DFT results

Crystal; Space group; Functional; Elastic shear modulus [GPa]; E [GPa]; Poisson's ratio ν; Theoretical density [g/cc]; Bulk modulus of elasticity [GPa]; A_U
CaNiVO(PO4)2; #62; r2SCAN+U; 50.7; 129; 0.27; 3.56; 85.9; 0.84